According to DFT-PBEsol, CsYSSe (R3m, rhombohedral) has a conventional cell volume (hexagonal axes) of 355.9 Å³ and a number of formula units Z of 3.